Computed values

Task: estimate the DFT-r2SCAN result for Li4Pb2SnGeS4Se4 (#3).
Answer: cell volume V 372.9 Å³ and number of atoms in the cell 16

Q: What does DFT-PBEsol give for hcp Nb (P63/mmc)?
A: The conventional cell volume is 35.96 Å³, the number of atoms in the cell is 2 and the volume per atom is 17.98 Å³.

Q: What does DFT-PBE give for CrS2 (#205)?
A: The unit-cell volume (12 atoms) is 187.9 Å³.

Q: What does DFT-r2SCAN give for Ag2Sb2MnTe6 (#12)?
A: The cell volume is 635.3 Å³ and the number of formula units Z is 2.

Q: What does AM05 give for TiPtSi2 (#47)?
A: The unit cell volume is 55.30 Å³ and the number of atoms in the cell is 4.

Q: What does PET-MAD-S 1.6 (machine-learned potential) give for Sn2F3Cl (#63)?
A: The unit-cell volume (24 atoms) is 501.8 Å³.

Task: estimate the rVV10 result for GeTe2 (#164).
Answer: cell volume V (3 atoms) 88.19 Å³

Task: estimate the PET-OMAD-S (machine-learned potential) result for CaPd5AlGa (Fmm2).
Answer: volume of the conventional unit cell (Z = 4) 493.3 Å³

Task: estimate the PET-OMAD-S (machine-learned potential) result for PbSi7 (#35).
Answer: cell volume 372.2 Å³ and number of formula units Z 2

Q: What does SevenNet-0 (machine-learned potential) give for CaPtGa2 (#63)?
A: The unit cell volume (16 atoms) is 312.3 Å³ and the volume per atom is 19.52 Å³.

Q: What does DFT-r2SCAN give for AgAu4ZnAl2 (#166)?
A: The cell volume V (hexagonal axes) is 390.2 Å³, the number of formula units Z is 3 and the volume per atom is 16.26 Å³.

Q: What does DFT-r2SCAN give for CsRb3Sc4S8 (#160)?
A: The conventional cell volume (hexagonal axes) is 1193 Å³ and the number of formula units Z is 3.

Task: estimate the DFT-PBEsol result for ZrRhPdCu (#47).
Answer: volume of the unit cell 59.08 Å³ and number of atoms in the cell 4

Task: estimate the DFT-r2SCAN result for Hf4TiIn (#12).
Answer: unit cell volume 255.0 Å³, number of formula units Z 2 and volume per atom 21.25 Å³

Task: estimate the r²SCAN+rVV10 result for Ba4PdP (#10).
Answer: volume of the unit cell 287.9 Å³, number of atoms in the cell 6 and volume per atom 47.98 Å³

Task: estimate the DFT-PBEsol result for ZrGeO4 (#141).
Answer: volume of the unit cell (Z = 4) 281.8 Å³

Q: What does MACE-MPA-0 (machine-learned potential) give for RbNaCdO2 (#12)?
A: The unit cell volume (20 atoms) is 379.0 Å³ and the volume per atom is 18.95 Å³.

Q: What does DFT-PBE give for InGe (#119)?
A: The volume of the unit cell is 94.56 Å³ and the number of atoms in the cell is 4.

Task: estimate the DFT-HSE06 result for CsTlCu2Br2Cl2 (#5) (remark: doubtful: it relaxed to a cell whose proportions differ from the given one's by over 8%).
Answer: cell volume V 569.9 Å³, number of formula units Z 2 and volume per atom 35.62 Å³

Q: What does DFT-PBEsol give for V4Pt3Co (#123)?
A: The cell volume V (8 atoms) is 108.1 Å³ and the volume per atom is 13.51 Å³.

Task: estimate the WC result for InAlPAs (#9).
Answer: unit cell volume 383.3 Å³, number of formula units Z 4 and volume per atom 23.95 Å³

Q: What does B1WC give for Pb2HgZnTe4 (#25)?
A: The unit-cell volume is 302.3 Å³, the number of formula units Z is 1 and the volume per atom is 37.79 Å³.

Task: estimate the DFT-r2SCAN result for Rh4Cu (#166).
Answer: unit cell volume (hexagonal axes, Z = 3) 200.5 Å³

Q: What does AM05 give for Hg2SeS (P-4m2)?
A: The unit-cell volume is 112.6 Å³ and the number of atoms in the cell is 4.